Computed values

Formula, Symmetry, Functional, Energy above hull [meV/atom], Cohesive energy [eV/atom], States at Fermi level [per eV per atom], Unenhanced Sommerfeld coefficient [mJ/(mol K²)], Density [g/cm³]
InAsS, P2_1/m, r²SCAN+rVV10, 47, 3.39, 0.06, 0.42, 5.65
Ti2GeSi, Amm2, r²SCAN, 34, 5.17, 0.31, 2.88, 5.32
Al4FeMg, Pmma, r²SCAN, 57, 3.56, 0.25, 3.54, 3.25
Cu5Ti, Cmmm, r²SCAN, 92, 4.01, 0.72, 10.14, 8.19